Ca4NaB3O9 [P1]; a learned potential, harmonic, at constant volume, on a structure that the potential relaxed and DFT didn't; harmonic phonon heat capacity at 298 K calculated with a machine-learned potential 287 J/(mol K)
AlBN2 [P-4m2]; PBEsol; lowest zone-centre optic mode frequency (negative when imaginary) 423.5 cm-1; αV/3 (300 K) 3.321 ×10⁻⁶ K⁻¹; CTE perpendicular to c at room temperature 3.914 ×10⁻⁶ K⁻¹; CTE ∥ c at room temperature 2.135 ×10⁻⁶ K⁻¹; Grüneisen parameter at room temperature 1.002; heat capacity at constant pressure (300 K) 51.84 J/(mol K)
CdSO4 [I-4]; PBEsol; lowest zone-centre optic mode frequency (negative when imaginary) 69.67 cm-1; heat capacity at constant pressure (300 K) 101.58 J/(mol K); S at 298.15 K 148.32 J/(mol K) [measured: CdSO4 (orthorhombic, Pmn21): standard entropy 123 J/(mol K) (298 K); CdSO4 (α): heat capacity 99.6 J/(mol K) (298 K)]
NaCl-type RbI; PET-OMAD-S (machine-learned potential); αV/3 (300 K) 44.58 ×10⁻⁶ K⁻¹; Grüneisen parameter at room temperature 1.700; heat capacity at constant pressure (300 K) 52.96 J/(mol K); S at 298.15 K 120.52 J/(mol K) [measured: linear thermal expansion coefficient 42 10⁻⁶/K (NaCl type), Grüneisen parameter 1.51 (NaCl structure, 298 K, thermal expansion data), heat capacity 53.2 J/(mol K) (298 K), standard entropy 118 J/(mol K) (cubic, 298 K)]
Mg3Er [Pm-3m]; PBEsol, quasi-harmonic to first order, at constant pressure, with the electrons' part, if any; Cp at room temperature (PBEsol) 99.2 J/(mol K)
zircon-type CrCaO4; PBEsol; S at 298.15 K 121.50 J/(mol K) [measured: standard entropy 134 J/(mol K) (single crystal, 298 K)]
Mg2HgS3 [P3m1]; PBEsol; lowest zone-centre optic mode frequency (negative when imaginary) 34.16 cm-1; Grüneisen parameter at room temperature 0.293; heat capacity at constant pressure (300 K) 135.00 J/(mol K); S at 298.15 K 191.70 J/(mol K)
LaSbBr6 [P3]; r2SCAN, harmonic; r2SCAN ratio of the top to the bottom of the first phonon gap (1 if gapless) 1.14; r2SCAN ZPE 18.7 meV atom⁻¹; r2SCAN vibrational entropy at 298 K 384.8 J/(mol K)
BiInTe3 [R3m]; a learned potential, harmonic, at constant volume, on a structure that the potential relaxed and DFT didn't; harmonic phonon heat capacity at 298 K calculated with a machine-learned potential 122.5 J/(mol K)
Zn2P2Se6 [R-3]; a learned potential, harmonic, at constant volume, on a structure that the potential relaxed and DFT didn't; harmonic phonon heat capacity at 298 K calculated with a machine-learned potential 228 J/(mol K)
ilmenite-type ZnSiO3 [R-3]; PET-OMAD-S (machine-learned potential); S at 298.15 K 72.45 J/(mol K) [measured: ZnSiO3 (phase not stated): standard entropy 21.4 cal/(mol K) (298 K)]
IrKCs2Br6 [Fm-3m], element: Cs; r2SCAN, harmonic, at constant volume; lattice specific heat at 298 K in the harmonic approximation (r2SCAN) 243 J/(mol K)